Calculated properties

1. La8GeP3Te4 (R-3m): r²SCAN+rVV10 ε′(633 nm) 6.0, imaginary part of the relative permittivity at 633 nm 3.4
2. Cl6 In1 Mn2 Tl1 (C2/c): r²SCAN+U+rVV10 n(Tl 6s) per atom summed over filled states 2.0, band center ε_6s − E_VBM of occupied Tl states -3.60 eV, n(Tl 6p) per atom summed over filled states 0.8, n(Mn 3d) per atom summed over filled states 5.2, band center ε_3d − E_VBM of occupied Mn states -3.52 eV, n(In 5s) per atom summed over filled states 1.9
3. (201) O31 Pd1 Te15 surface (P1): r²SCAN+rVV10 surface energy γ 0.54 J/m²
4. Hf1 Mn1 O4 (P2/c): r²SCAN+U elastic constant C46 -14.2 GPa
5. F-43m CuCl(110) on I-42d ZnSiAs2(110): r²SCAN+rVV10 with HSE06 band edges (remark: this method missed its lab check) valence-band offset (CuCl minus ZnSiAs2) -0.65 eV, conduction-band offset (CuCl minus ZnSiAs2) 0.02 eV
6. Cu6 Sb4 Sr1 (P-6): DFT (r2SCAN) ε′(633 nm) -2.7, imaginary part of the relative permittivity at 633 nm 19
7. Au1 N1 Sc4 Si1 (Cmcm): DFT (r2SCAN) ε′(633 nm) 7.4, imaginary part of the relative permittivity at 633 nm 18
8. Ag1 Sn2 Te3 (P-3m1): Meep, on r²SCAN wire-grid polarisation extinction ratio for 365 nm light 31.4 dB, WGP transmittance at 365 nm 74 %
9. C1 F1 K3 O3 (R-3c): DFT (r2SCAN) mean force-constant self-term for K 49 N/m, mean force-constant self-term for C 845 N/m, mean force-constant self-term for O 348 N/m, mean force-constant self-term for F 61 N/m
10. Ca1 Co1 F6 Ni1 (P4_2nm): r²SCAN+U electric field gradient Vzz at Ca 2.36 ×10²¹ V/m², EFG asymmetry (Ca) 0.03, absolute value of eQV_zz/h at the calcium nucleus 2.33 MHz, highest pure quadrupole resonance frequency of calcium 0.499 MHz, electric field gradient Vzz at Ni -1.07 ×10²¹ V/m², EFG asymmetry (Ni) 0.24
11. Ba2 O3 Rb2 (R-3m): DFT (r2SCAN) ΔHf -2.00 eV per atom
12. Co1 F6 Sr1 (R-3m), +2.25% uniaxial deformation along [1-100]: DFT (r2SCAN) min. optical phonon freq. at Γ (imag. as negative) -40.61 1/cm